DFT results

Cu4FeS4 (I-42m) / DFT-r2SCAN (remark: metallic, and in good metals electrons carry most of the heat) / bulk over shear modulus: 2.45 / longitudinal sound speed: 5.21 km/s / transverse sound speed: 2.68 km/s / mean sound speed: 3.00 km/s / Debye temperature: 350 K / minimum lattice thermal conductivity: 0.90 W/(m K)
tetragonal Ag4IrMg5 (P4/mmm) / DFT-r2SCAN (remark: metallic, and in good metals electrons carry most of the heat) / bulk over shear modulus: 2.34 / longitudinal sound speed: 4.21 km/s / transverse sound speed: 2.20 km/s / mean sound speed: 2.46 km/s / Debye temperature: 283 K / minimum lattice thermal conductivity: 0.72 W/(m K)
orthorhombic BiCY3 (Cmcm) / DFT-r2SCAN (remark: metallic, and in good metals electrons carry most of the heat) / bulk over shear modulus: 1.66 / longitudinal sound speed: 4.48 km/s / transverse sound speed: 2.59 km/s / mean sound speed: 2.88 km/s / Debye temperature: 296 K / minimum lattice thermal conductivity: 0.64 W/(m K)
SrY4Se5 (R-3m) / r2SCAN+rVV10 (remark: metallic, and in good metals electrons carry most of the heat) / bulk over shear modulus: 2.07 / longitudinal sound speed: 4.71 km/s / transverse sound speed: 2.55 km/s / mean sound speed: 2.85 km/s / Debye temperature: 291 K / minimum lattice thermal conductivity: 0.64 W/(m K)